## Ru2O3 (space group No. 167)
PBEsol+DMFT results
γ: 8.850 mJ/(mol K²)

## In2Sc6O (space group No. 225)
r²SCAN results
lowest optical-branch frequency at the BZ center (negative for an imaginary mode): 106.8 cm^-1
αV/3 (300 K): 11.13 ppm/°C
average Grüneisen parameter at 300 K: 1.377
CP(T = 300 K): 218.25 J/(mol K)
entropy at 298.15 K: 287.19 J/(mol K)

## cotunnite-type PbBr2, under 6 GPa pressure
GGA-PBEsol results
lowest optical-branch frequency at the BZ center (negative for an imaginary mode): 33.06 cm^-1
αV/3 (300 K): 14.56 ppm/°C
average Grüneisen parameter at 300 K: 1.661
CP(T = 300 K): 74.82 J/(mol K)
entropy at 298.15 K: 139.95 J/(mol K)
lab value: PbBr2 (Pnma) at ambient pressure: heat capacity = 80.12 J/(mol K) (298 K); PbBr2 (orthorhombic, Pnma) at ambient pressure: standard entropy = 161.5 J/(mol K) (298 K)

## GaPd8As2 (space group No. 71)
r²SCAN results
E above hull: 52 meV atom⁻¹
cohesive energy Ec: 4.16 eV atom⁻¹
total DOS at the Fermi energy: 0.34 per eV per atom
unrenormalized Sommerfeld coefficient γ0: 8.7 mJ/(mol K²)
theoretical density: 10.57 g/cm^3

## Pt6PdMo (space group No. 123)
r²SCAN results
E above hull: 0.0 meV atom⁻¹
cohesive energy Ec: 5.68 eV atom⁻¹
total DOS at the Fermi energy: 0.87 per eV per atom
unrenormalized Sommerfeld coefficient γ0: 16.48 mJ/(mol K²)
theoretical density: 18.79 g/cm^3
heat of formation with spin-orbit effects included: -0.193 eV atom⁻¹

## CoPtNiSi3 (space group Pmm2), -1.2% uniaxial strain along [100]
PBEsol+DMFT results
γ: 8.658 mJ/(mol K²)

## DyFe3B2 (space group P6/mmm)
PBEsol+DMFT results
γ: 28.164 mJ/(mol K²)

## cubic NaClO3
r²SCAN results
CV,m at 50 K: 26.0 J/(mol K)
CV,m at 100 K: 53.5 J/(mol K)
CV,m at 200 K: 78.0 J/(mol K)
CV,m at 298 K: 92.0 J/(mol K)
CV,m at 600 K: 112.0 J/(mol K)
CV,m at 1000 K: 119.5 J/(mol K)
lab value: heat capacity = 23.87 cal/(mol K) (301 K)

## CsCl-type InPd
r²SCAN results
E above hull: 6 meV atom⁻¹
cohesive energy Ec: 3.82 eV atom⁻¹
total DOS at the Fermi energy: 0.31 per eV per atom
unrenormalized Sommerfeld coefficient γ0: 1.46 mJ/(mol K²)
theoretical density: 10.53 g/cm^3

## Zn4CoZr5 (space group No. 123)
r²SCAN results
E above hull: 10 meV atom⁻¹
cohesive energy Ec: 4.22 eV atom⁻¹
total DOS at the Fermi energy: 0.48 per eV per atom
unrenormalized Sommerfeld coefficient γ0: 11.4 mJ/(mol K²)
theoretical density: 7.16 g/cm^3

## MnMg31O32 (space group No. 221)
harmonic phonons (r²SCAN, with PBEsol+U's Born charges) results
r2SCAN ratio of the top to the bottom of the first phonon gap (1 if gapless): 1
r2SCAN ZPE: 73.7 meV atom⁻¹
phonon entropy at 298 K calculated with r2SCAN: 877 J/(mol K)
r²SCAN-calculated harmonic lattice heat capacity Cv at 298 K: 1178 J/(mol K)

## Ga3Zn4PtCa2 (space group No. 115)
r²SCAN results
E above hull: 70 meV atom⁻¹
cohesive energy Ec: 2.89 eV atom⁻¹
total DOS at the Fermi energy: 0.42 per eV per atom
unrenormalized Sommerfeld coefficient γ0: 9.9 mJ/(mol K²)
theoretical density: 6.63 g/cm^3
heat of formation with spin-orbit effects included: -0.456 eV atom⁻¹

## NiNb2 (space group No. 140)
r²SCAN, quasi-harmonic to first order, at constant pressure, with the electrons' part, if any results
Cp(300 K) from r2SCAN: 73.2 J/(mol K)

## Sc3MoRu2 (space group P4/mmm)
PBEsol+DMFT results
γ: 14.976 mJ/(mol K²)

## Rh7Dy4Ge6 (space group No. 229)
r²SCAN results
CV,m at 50 K: 128 J/(mol K)
CV,m at 100 K: 282 J/(mol K)
CV,m at 200 K: 379 J/(mol K)
CV,m at 298 K: 403 J/(mol K)
CV,m at 600 K: 418 J/(mol K)
CV,m at 1000 K: 422 J/(mol K)

## In2Se5 (space group No. 87)
r²SCAN results
lowest optical-branch frequency at the BZ center (negative for an imaginary mode): 52.40 cm^-1
αV/3 (300 K): 11.64 ppm/°C
basal-plane linear expansion coefficient α⊥ at 300 K: 12.81 ppm/°C
c-axis coefficient of thermal expansion (CTE) at 300 K: 9.287 ppm/°C
average Grüneisen parameter at 300 K: 0.520
CP(T = 300 K): 168.98 J/(mol K)